DFT results

Formula	Space group	Functional	Result
Cu₈ZnSi	I4/mmm	r2SCAN meta-GGA	unit cell volume (Z = 4) 478.4 Å³
CaPdPb	P6̄2m	r2SCAN meta-GGA	unit cell volume 209.0 Å³; number of atoms in the cell 9
K₂MnS₂	Ibam	GGA-PBE	unit cell volume (Z = 4) 536.0 Å³
NiPd₅Ag₂	P2/m	HSE06 hybrid DFT	unit cell volume 122.6 Å³; number of atoms in the cell 8